Simulation summary

At the PET-OMAD-S (machine-learned potential) level, hexagonal TiW₃N₄ (space group P6̄m2, hexagonal) shows a cell volume (Z = 1) of 79.08 Å³. At the DFT (LDA) level, tetragonal GeSi₇ (space group I4̄2m, tetragonal) shows a cell volume of 320.5 Å³ and a number of formula units Z of 2. At the DFT-PBE level, rhombohedral Tb₅Fe₄Sb₄ (space group R3m, rhombohedral) shows a cell volume (hexagonal axes, 39 atoms) of 879.5 Å³. At the r2SCAN+rVV10 level, trigonal Y₂NiSnSe₆ (space group P3̄1m, trigonal) shows a cell volume (10 atoms) of 289.9 Å³. According to DFT-PBEsol, trigonal Li₄Ni₅Al₉ (space group P3̄m1, trigonal) has a cell volume (Z = 1) of 221.0 Å³ and a volume per atom of 12.28 Å³. At the r2SCAN+U level, orthorhombic MoSi₂O₅(AsO₄) (space group Ccc2, orthorhombic) shows a cell volume (Z = 8) of 1378 Å³. According to SevenNet-l3i5+D3(BJ) (machine-learned potential), triclinic ZrSn₂Si₃O₁₂ (space group P1, triclinic) has a cell volume of 265.0 Å³, a number of atoms in the cell of 18 and a volume per atom of 14.72 Å³. At the r2SCAN+rVV10 level, monoclinic BiPtS₃ (space group C2/m, monoclinic) shows a cell volume of 475.4 Å³ and a number of atoms in the cell of 20. According to r2SCAN+SOC, cubic perovskite RbPbCl₃ (space group Pm3̄m, cubic) has a cell volume of 179.6 Å³ and a number of formula units Z of 1. According to DFT-r2SCAN, tetragonal CaNi₂Si₃ (space group I4/mmm, tetragonal) has a cell volume of 367.0 Å³, a number of formula units Z of 4 and a volume per atom of 15.29 Å³. At the MACE-MPA-0+D3(BJ) (machine-learned potential) level, orthorhombic Li₄CuNCl₂ (space group Immm, orthorhombic) shows a cell volume of 240.4 Å³ and a number of atoms in the cell of 16. According to PET-MAD-S 1.6+D3(BJ) (machine-learned potential), monoclinic Sr₂ZnTeO₆ (space group C2/m, monoclinic) has a cell volume of 249.9 Å³, a number of formula units Z of 2 and a volume per atom of 12.49 Å³. According to MACE-MPA-0 (machine-learned potential), CaO6I2 (space group C2/c) has a cell volume of 602.8 Å³, a number of formula units Z of 4 and a volume per atom of 16.74 Å³. At the DFT-r2SCAN level, tetragonal Sr₂MgN₂ (space group I4/mmm, tetragonal) shows a cell volume of 201.3 Å³ and a number of formula units Z of 2. At the DFT-HSE06 level, monoclinic RbNbCl₆ (space group C2/m, monoclinic) shows a cell volume of 500.2 Å³ and a number of atoms in the cell of 16. According to BEEF-vdW, orthorhombic SiGe (space group Fmmm, orthorhombic) has a cell volume of 373.4 Å³ and a number of formula units Z of 8.